Simulation summary

Crystal & Space group & System & Functional & Calculated direct gap E$_{g}$,dir [eV] \\
\hline
SnSiGe2 & R3m & (11-20) surface, 8.2 Å film, hydrogen-capped & DFT (PBEsol) & 1.077 \\